With r2SCAN meta-GGA, we obtain for Zr4IrSi (space group #124) a worst-axis ρ0λ of 20.2 ×10⁻¹⁶ Ω m².